Calculated properties

BiIn3S6 (P21/m) by r2SCAN+rVV10 → max. AOFM for longitudinal acoustic waves 645.80 10⁻¹⁵ s³/kg, maximum Brillouin figure of merit n⁷p²/(ρv) 3763.6 10⁻⁹ m² s/kg, pressure dependence of the mean index of refraction d⟨n⟩/dP 70.75 10⁻³ per GPa, maximum stress-optic constant C 58.53 per TPa
defect chalcopyrite cadmium gallium telluride (I-4) by r2SCAN+rVV10 → max. AOFM for longitudinal acoustic waves 39.14 10⁻¹⁵ s³/kg, maximum Brillouin figure of merit n⁷p²/(ρv) 1062 10⁻⁹ m² s/kg, pressure dependence of the mean index of refraction d⟨n⟩/dP 29.41 10⁻³ per GPa, maximum stress-optic constant C 48.2 per TPa